{"compound": "Y2Rh5SnB2", "space_group": "P4/mbm, no. 127", "method": "r2SCAN meta-GGA", "V_zz at the Y nucleus [×10²¹ V/m²]": 6.44, "η_Q(Y)": 0.78, "V_zz at the Sn nucleus [×10²¹ V/m²]": 12.4, "η_Q(Sn)": 0.00, "V_zz at the B nucleus [×10²¹ V/m²]": -0.46, "η_Q(B)": 0.51}